SnCuSbSe3 (space group P21/m) was studied in r2SCAN + spin-orbit coupling (remark: The undoped crystal's own electrons and holes change the coefficient by 10 μV/K or more up to 10¹⁹ per cm³ at 600 K and up to 10²⁰ at 900 K, and the second set's often at heavier doping and lower temperature too. Those values, of which some even have their sign reversed, hang on the gap, and on giving electrons and holes the same relaxation time. r2SCAN usually makes a gap too narrow. HSE06 gives these bands a gap of 0.66 eV), where its thermoelectric power of the undoped crystal at room temperature equals 18 μV K⁻¹, its thermoelectric power of the undoped crystal at 600 K equals 1 μV K⁻¹ and its thermoelectric power of the undoped crystal at 900 K equals -18 μV K⁻¹.
Within DFT-r2SCAN, AlZn4Sr2Si3 (space group P-4m2) is found to have a density of states at the Fermi level of 0.21 per eV per atom.
Within DFT-HSE06, CdBaOTe (space group P63mc) is found to have a calculated direct band gap of 2.58 eV, a bandgap calculated with spin–orbit coupling (SOC) of 2.30 eV and a calculated smallest direct gap including spin–orbit coupling (SOC) of 2.30 eV.
Within AM05, PbSbO2Br (space group Cmcm) is found to have a mean electronic dielectric constant ε∞ of 6.041 and a polarization-averaged long-wavelength refractive index of 2.458.
Pt9FeSc2 (space group P4/mmm) was studied in r2SCAN + spin-orbit coupling, where its MAE density equals -1.32 MJ/m³, its anisotropy energy E_ani equals -1.5 meV per magnetic atom and its μ₀M_spin equals 0.33 T.
Within r2SCAN+U+rVV10, WTl2Br4Cl2 (space group C2/m) is found to have a net magnetization of 0.00 μB per atom.
Within DFT-r2SCAN, Sr6Sb2O11 (space group P1) is found to have a calculated direct band gap of 3.34 eV and a bandgap calculated with spin–orbit coupling (SOC) of 3.29 eV.
Within DFT-r2SCAN, InMnAg2S4 (space group I-4) is found to have a shear modulus G of 11.1 GPa, a Young's modulus E of 31.4 GPa, a Poisson's coefficient ν of 0.41, a D_calc of 4.62 g/cm3, a hydrostatic bulk modulus of 60.9 GPa and a universal anisotropic index of 1.8.